Calculations on NbMo2Ga (space group Fm-3m) with r2SCAN meta-GGA yield a net magnetization of 0.00 μB per atom.
Calculations on the random-alloy phase of Sc3InN0.75C0.25 (space group No. 221) with r2SCAN meta-GGA yield a mean atomic volume of 17.9 A^3/atom.
With r2SCAN meta-GGA, we obtain for NiGa2Se4 (space group No. 1) a CBM effective mass of 7.80 m_0.
With r2SCAN meta-GGA, we obtain for orthorhombic Y2TiO5 (space group Pnma) a F_vib including zero-point energy at 50 K of 67 meV per atom, a F_vib including zero-point energy at 100 K of 65 meV per atom, a F_vib including zero-point energy at 200 K of 58 meV per atom, a F_vib including zero-point energy at 298 K of 42 meV per atom, a F_vib including zero-point energy at 600 K of -41 meV per atom and a F_vib including zero-point energy at 1000 K of -207 meV per atom.
Calculations on Pd6CuBi (space group P4/mmm) with r2SCAN meta-GGA yield a N(EF) of 0.74 per eV per atom.
Calculations on the (102) surface of MgCdTe2 (space group I-42d) (ending in MgCdTe2 over MgCdTe2, from the bulk band edges) with r2SCAN+rVV10 yield a surface ionization energy of 5.87 eV.
Calculations on YGaCl4 (space group C2/c) with r2SCAN+rVV10 yield an electron m* (∥ b) of 1.0 m_0, an effective electron mass at 6° to the ab-plane normal of 1.4 m_0 and an effective electron mass at 6° to the a direction of 2.8 m_0.
With r2SCAN meta-GGA, we obtain for WRu3 (space group Pmmn) (remark: without LO-TO splitting) a highest phonon wavenumber at q = 0 (without LO–TO splitting) of 236 cm-1.
Calculations on CsTiON (space group Pca21) with r2SCAN meta-GGA yield an energy separation between the two highest valence bands of 0.00 eV.
Calculations on CdSiN2 (space group I-42d) with HISS yield a wavenumber of the lowest-lying optical phonon at the Brillouin zone centre (negative if imaginary) of 135.8 cm-1.
With r2SCAN+SOC, we obtain for the (010) surface of Hf2Ti3Ge4 (space group P21/c) (3.4 Å film) (remark: doubtful: it includes the strain energy of another functional's geometry) a surface formation energy of 2.19 J m⁻².
Calculations on Au2In2Se3S (space group No. 5) with r2SCAN + spin-orbit coupling yield a r²SCAN energy gap with spin-orbit interaction of 1.45 eV.
With r2SCAN meta-GGA, we obtain for La2Pd4Al5 (space group No. 69) a bare intraband plasma frequency ħω_p of 3.67 eV, a lowest principal unscreened plasma frequency of 2.84 eV, a position of the lowest plasmon resonance of 13.90 eV, a negative of the ratio of the real to the imaginary part of the permittivity at 633 nm of 0.14, an absorptance averaged over the solar spectrum in the opaque limit of 42 % and a daylight transmission at 10 nm thickness of 30 %.
With r2SCAN meta-GGA, we obtain for VAl4C4 (space group P21/m) a mean atomic volume of 11.0 A^3/atom.
With r2SCAN meta-GGA, we obtain for CaCuP4O12 (space group C2/c) (at 300 K) an a-axis phonon thermal conductivity κph of 1.8 W/m·K and a κ_lat (c axis) of 1.5 W/m·K.
With r2SCAN meta-GGA, we obtain for Y6Mg5Ga (space group Cmmm) a spectral position of the reflectivity minimum of 490 nm and a reflectance at the dip of 51 %.